## orthorhombic Cr₂CuO₈W (Cmmm)
r2SCAN+U results
nearest neighbours (Cr–O): 1.87 Å
nearest neighbours (W–O): 1.90 Å
nearest neighbours (Cu–O): 1.99 Å

## KTaO₃–Sr₀.₅Pb₀.₅Zr₀.₅Sn₀.₅O₃ heterointerface on a (001) KTaO₃ substrate
a dielectric-dependent hybrid with spin–orbit coupling results
hole barrier from the first layer into the second: -0.773 eV
calculated first layer's gap: 3.775 eV
calculated second layer's gap: 4.127 eV